When Zr4CoP (I422) is calculated with DFT (r2SCAN), the density is 6.80 g/cm3, the cohesive energy per atom is 5.83 eV per atom and the DOS(E$_{F}$) is 1.041 per eV per atom. When GdWB$_{3}$ (P2$_{1}$/m, #11) is calculated with DFT (r2SCAN), the density is 10.70 g/cm3, the cohesive energy per atom is 6.67 eV per atom and the DOS(E$_{F}$) is 0.22 per eV per atom. We ran DFT (PBE) on GeSi$_{2}$Se$_{4}$S$_{2}$ (Fdd2, #43) and found that its density is 3.01 g/cm3, its energy above the lowest-energy combination of other phases is 33 meV/atom and its cohesive energy per atom is 3.71 eV per atom. When CuC$_{3}$Te (P$\bar{3}$m1, #164) is calculated with r²SCAN+rVV10, the density is 4.62 g/cm3, the energy above the lowest-energy combination of other phases is 57 meV/atom, the cohesive energy per atom is 5.92 eV per atom and the DOS(E$_{F}$) is 0.43 per eV per atom. When MgZnS$_{2}$ (Pmc2$_{1}$, #26) is calculated with DFT (r2SCAN), the density is 3.02 g/cm3, the energy above the lowest-energy combination of other phases is 26 meV/atom and the cohesive energy per atom is 3.58 eV per atom. When SrInAl (Pnma, #62) is calculated with DFT (r2SCAN), the density is 4.64 g/cm3, the energy above the lowest-energy combination of other phases is 18 meV/atom, the cohesive energy per atom is 3.04 eV per atom and the DOS(E$_{F}$) is 0.21 per eV per atom. When K$_{2}$PdH$_{6}$ (Fm$\bar{3}$m, #225) is calculated with DFT (r2SCAN), the density is 2.35 g/cm3, the energy above the lowest-energy combination of other phases is -17 meV/atom and the cohesive energy per atom is 2.50 eV per atom. When AlHF$_{2}$ (P1, #1) is calculated with DFT (r2SCAN), the density is 2.68 g/cm3, the energy above the lowest-energy combination of other phases is 36 meV/atom and the cohesive energy per atom is 4.49 eV per atom. We ran DFT (r2SCAN) on TbThAl$_{4}$ (P6/mmm, #191) and found that its density is 6.22 g/cm3, its energy above the lowest-energy combination of other phases is 26 meV/atom and its DOS(E$_{F}$) is 0.29 per eV per atom. We ran DFT (r2SCAN) on La3Sn (Pm-3m) and found that its density is 6.91 g/cm3, its energy above the lowest-energy combination of other phases is -2 meV/atom, its cohesive energy per atom is 4.32 eV per atom and its DOS(E$_{F}$) is 1.24 per eV per atom. When K$_{2}$RuONI$_{5}$ (Pnma, #62) is calculated with r²SCAN+rVV10, the density is 4.30 g/cm3, the energy above the lowest-energy combination of other phases is 59 meV/atom and the cohesive energy per atom is 3.19 eV per atom. We ran r²SCAN+rVV10 on thortveitite-type Mg$_{2}$As$_{2}$O$_{7}$ and found that its density is 4.01 g/cm3, its energy above the lowest-energy combination of other phases is 8 meV/atom and its cohesive energy per atom is 4.79 eV per atom. In experiments on it, the density is 4.004 g/cm³ (thortveitite type, X-ray density). When Rb$_{2}$K$_{4}$SbP (R$\bar{3}$m, #166) is calculated with r²SCAN+rVV10, the density is 2.89 g/cm3, the energy above the lowest-energy combination of other phases is 8 meV/atom and the cohesive energy per atom is 1.91 eV per atom. We ran DFT (r2SCAN) on Cs$_{3}$Pb$_{3}$Bi (R3c, #161) and found that its density is 5.57 g/cm3, its energy above the lowest-energy combination of other phases is 42 meV/atom and its cohesive energy per atom is 2.22 eV per atom. We ran rev-vdW-DF2 on SnGeOF$_{2}$ (C2/m, #12) and found that its density is 4.54 g/cm3 and its energy above the lowest-energy combination of other phases is 25 meV/atom. We ran r²SCAN+U on LiWO$_{3}$ (Cc, #9) and found that its density is 7.68 g/cm3, its energy above the lowest-energy combination of other phases is 38 meV/atom and its DOS(E$_{F}$) is 0.05 per eV per atom.